Computed values

r2SCAN+DMFT at 600 K, paramagnetic run on Bi₂NiO₆ [P4₂/mnm], double counting: following, bands: r2scan, kelvin: 600 finished: PM-state E_gap (DMFT) = 0.0 eV, largest PM-state long-lived site magnetic moment along one axis calculated with DMFT = 1.80 Bohr magnetons, maximum DMFT instantaneous local moment √⟨m_z²⟩ = 1.86 Bohr magnetons
PBEsol+DMFT at 600 K with a fixed double counting, paramagnetic run on Os₃Rh [P6̄m2] finished: PM-state E_gap (DMFT) = 0.0 eV, mass enhancement m*/m from DFT+DMFT = 1.07, Sommerfeld parameter γ per f.u. in dynamical mean-field theory (DMFT) = 8.2 mJ/(mol K²), DMFT instantaneous local magnetic moment = 1.284 Bohr magnetons, long-time local moment from DMFT = 0.10 Bohr magnetons
PBEsol+DMFT at 600 K, paramagnetic run on MgTi₄N₅ [C2/m], double counting: following, bands: pbesol, kelvin: 600 finished: PM-state E_gap (DMFT) = 0.0 eV, mass enhancement m*/m from DFT+DMFT = 1.18, Sommerfeld parameter γ per f.u. in dynamical mean-field theory (DMFT) = 9.9 mJ/(mol K²), long-time local moment from DMFT = 0.07 Bohr magnetons, DMFT instantaneous local magnetic moment = 1.407 Bohr magnetons
PBEsol+DMFT at 600 K with a fixed double counting, paramagnetic run on Co₃Ni₃C [P31m], double counting: fixed, bands: pbesol, kelvin: 600 finished: PM-state E_gap (DMFT) = 0.0 eV, mass enhancement m*/m from DFT+DMFT = 1.91, Sommerfeld parameter γ per f.u. in dynamical mean-field theory (DMFT) = 79.9 mJ/(mol K²), largest PM-state long-lived site magnetic moment along one axis calculated with DMFT = 0.64 Bohr magnetons, maximum DMFT instantaneous local moment √⟨m_z²⟩ = 1.56 Bohr magnetons
PBEsol+DMFT at 600 K with J = 0.3 eV and a fixed double counting, paramagnetic run on NiPd₂Cu [Fm3̄m], j: 0.3, double counting: fixed, bands: pbesol, kelvin: 600 finished: PM-state E_gap (DMFT) = 0.0 eV, largest PM-state long-lived site magnetic moment along one axis calculated with DMFT = 0.83 Bohr magnetons, maximum DMFT instantaneous local moment √⟨m_z²⟩ = 1.05 Bohr magnetons
PBEsol+DMFT at 600 K, paramagnetic run on CrRu₄Ga₂Al [I4mm], double counting: following, kelvin: 600 finished: PM-state E_gap (DMFT) = 0.0 eV, largest PM-state long-lived site magnetic moment along one axis calculated with DMFT = 2.40 Bohr magnetons, maximum DMFT instantaneous local moment √⟨m_z²⟩ = 2.86 Bohr magnetons
r2SCAN+DMFT at 600 K, paramagnetic run on ZrMn2 [P63/mmc], double counting: following, kelvin: 600 finished: PM-state E_gap (DMFT) = 0.0 eV, maximum DMFT instantaneous local moment √⟨m_z²⟩ = 2.54 Bohr magnetons
PBEsol+DMFT at 600 K with U = 7 eV and a fixed double counting, paramagnetic run on Co₈NiPd [P4/m], u: 7.0, double counting: fixed, bands: pbesol, kelvin: 600 finished: PM-state E_gap (DMFT) = 0.0 eV, mass enhancement m*/m from DFT+DMFT = 4.09, Sommerfeld parameter γ per f.u. in dynamical mean-field theory (DMFT) = 431.3 mJ/(mol K²), largest PM-state long-lived site magnetic moment along one axis calculated with DMFT = 1.31 Bohr magnetons, maximum DMFT instantaneous local moment √⟨m_z²⟩ = 1.78 Bohr magnetons
PBEsol+DMFT at 600 K with U = 5.9 eV and a fixed double counting, paramagnetic run on Ti₄Cr₂Ge₅ [Ibam], u: 5.9, double counting: fixed, bands: pbesol, kelvin: 600 finished: PM-state E_gap (DMFT) = 0.0 eV, mass enhancement m*/m from DFT+DMFT = 1.60, Sommerfeld parameter γ per f.u. in dynamical mean-field theory (DMFT) = 32.8 mJ/(mol K²), largest PM-state long-lived site magnetic moment along one axis calculated with DMFT = 0.94 Bohr magnetons, maximum DMFT instantaneous local moment √⟨m_z²⟩ = 2.27 Bohr magnetons
PBEsol+DMFT at 600 K with a fixed double counting, paramagnetic run on GdCo2Ni2B [Cmm2] finished: PM-state E_gap (DMFT) = 0.0 eV, mass enhancement m*/m from DFT+DMFT = 1.57, Sommerfeld parameter γ per f.u. in dynamical mean-field theory (DMFT) = 25.8 mJ/(mol K²), maximum DMFT instantaneous local moment √⟨m_z²⟩ = 1.48 Bohr magnetons, largest PM-state long-lived site magnetic moment along one axis calculated with DMFT = 0.36 Bohr magnetons